formula & space group & system & theory & (0/−) acceptor level above the valence band [eV] & (0/−) acceptor level below the conduction band [eV] \\
\hline
cubic ordered Ba0.25Sr0.75F2 & Pm-3m, cubic & vanadium-on-strontium substitution & HSE06 hybrid DFT & 7.57 & 1.05 \\